| Compound | Space group | Functional | Energy of formation [eV/atom] |
|---|---|---|---|
| Th$_{2}$Te$_{5}$ | C2/m, monoclinic | r²SCAN+D4 | -1.3 |